Calculated properties

When MgVPd6 (P4/mmm) is calculated with r2SCAN, the average spin moment per V atom including induced moments is 0.92 Bohr magnetons.
When ordered Rb0.5K0.5NbO3 (P4/mmm) is calculated with r2SCAN, the compression modulus is 74 GPa.
When Sc3RhB2 (P63/mmc) is calculated with r2SCAN, the formation energy per atom is -0.52 eV per atom.
We ran r2SCAN on Eu2Co12P7 (P-6) and found that its formation energy per atom is -0.63 eV per atom.
We ran r2SCAN on Y4GeS3 (I4/mmm) and found that its reflectance dip wavelength is 670 nm and its reflectivity at the dip is 23 %.
We ran HSE06 with r2SCAN's spin-orbit shift on a TiNBr/HgI2 heterobilayer and found that its computed Eg(bottom layer) is 2.56 eV and its computed Eg(top layer) is 1.60 eV.
We ran AM05 on a neutral Se vacancy in Sc4SeS3 (Pm-3m) (32-atom cell, from the pure elements) (remark: doubtful: it includes the strain energy of another functional's geometry) and found that its formation energy is 3.37 eV.
We ran r2SCAN on K2LiBO3 (C2) (remark: signs depend on the cell's orientation) and found that its e34 component of the piezoelectric stress tensor is -0.01 C m⁻² and its e36 component of the piezoelectric stress tensor is -0.14 C m⁻².